First-principles data

Crystal; Space group; Functional; Result
CoNi9Pt2; P4/mmm, no. 123; MACE-MPA-0 (machine-learned potential); unit cell volume (Z = 1) 141.8 Å³
lithium hexafluorotantalate (LiTaF6); R-3, no. 148; r2SCAN0; conventional cell volume (hexagonal axes, Z = 3) 320.4 Å³